DFT results

rhombohedral N2SnZn in R3m, No. 160 was studied in DFT (LDA), where its unit cell volume (hexagonal axes) equals 158.0 Å³ and its number of formula units Z equals 3. monoclinic As3Nb4P in C2, No. 5 was studied in PET-MAD-S 1.6 (machine-learned potential), where its unit cell volume equals 274.5 Å³ and its number of formula units Z equals 2. monoclinic Cd2O4Sn in C2/m, No. 12 was studied in r2SCAN+rVV10, where its unit cell volume equals 182.8 Å³, its number of formula units Z equals 2 and its volume per atom equals 13.06 Å³. Within HSE06+D3, orthorhombic BrI in Cmcm, No. 63 is found to have a unit cell volume of 336.4 Å³ and a number of formula units Z of 4. triclinic C27H33N3O5 in P1, No. 1 was studied in r2SCAN+rVV10, where its unit cell volume equals 565.1 Å³ and its number of atoms in the cell equals 68. Within r2SCAN+D3(BJ), tetragonal KNa2O4Sb in I-42m, No. 121 is found to have a unit cell volume (Z = 2) of 252.2 Å³. tetragonal HfInSc6 in P4/mmm, No. 123 was studied in DFT (r2SCAN), where its unit cell volume (8 atoms) equals 188.6 Å³ and its volume per atom equals 23.58 Å³. hexagonal Au5K in P6/mmm, No. 191 was studied in DFT-PBEsol, where its unit cell volume (6 atoms) equals 124.7 Å³. orthorhombic In3ScZr2 in Cmmm, No. 65 was studied in DFT (r2SCAN), where its unit cell volume (12 atoms) equals 263.7 Å³. tetragonal CO2Si2 in I-4m2, No. 119 was studied in MACE-MPA-0+D3(BJ) (machine-learned potential) (remark: doubtful: it relaxed to a cell whose proportions differ from the given one's by over 8%), where its unit cell volume equals 118.2 Å³ and its number of atoms in the cell equals 10. monoclinic Au3C3Nb4Ta2 in C2/c, No. 15 was studied in DFT (r2SCAN), where its unit cell volume (48 atoms) equals 715.2 Å³. Within DFT-PBEsol, tetragonal CoRh2Ta in P4/mmm, No. 123 is found to have a unit cell volume (4 atoms) of 53.64 Å³ and a volume per atom of 13.41 Å³. Within MS2, trirutile CoO6Sb2 is found to have a unit cell volume (Z = 2) of 205.2 Å³. Within DFT (r2SCAN), trigonal Cu2KNaSeTe in P-3m1, No. 164 is found to have a unit cell volume of 288.5 Å³, a number of formula units Z of 2 and a volume per atom of 24.04 Å³. Within r2SCAN+U, triclinic La3NaO12V4 in P1, No. 1 is found to have a unit cell volume (20 atoms) of 232.4 Å³. orthorhombic AlAs2CdNa in Cmc2_1, No. 36 was studied in r2SCAN+rVV10, where its unit cell volume equals 474.6 Å³ and its number of atoms in the cell equals 20. Within DFT (r2SCAN), tetragonal CuInNb in I4mm, No. 107 is found to have a unit cell volume (6 atoms) of 100.6 Å³. Within DFT (r2SCAN), cubic MoSnW6 in Pm-3, No. 200 is found to have a unit cell volume (8 atoms) of 131.6 Å³. hexagonal GaMn3 was studied in DFT-PBE (remark: not the ground state), where its unit cell volume equals 95.75 Å³ and its number of formula units Z equals 2. Within rev-vdW-DF2, rhombohedral BiGe2SbTe5 in R3m, No. 160 is found to have a unit cell volume (hexagonal axes) of 844.6 Å³ and a number of atoms in the cell of 27. Within DFT-PBEsol, monoclinic AlB5O in C2/m, No. 12 is found to have a unit cell volume (Z = 4) of 240.4 Å³ and a volume per atom of 8.585 Å³. Within hybrid DFT (HSE06), monoclinic La2O7Zr2 in C2/m, No. 12 is found to have a unit cell volume (22 atoms) of 399.5 Å³. Within r2SCAN+rVV10, tetragonal ClIN2U2 in P4mm, No. 99 is found to have a unit cell volume of 125.0 Å³ and a number of formula units Z of 1. Within EAM (force field), cubic Al2CoNi in Fm-3m, No. 225 is found to have a unit cell volume (16 atoms) of 211.0 Å³.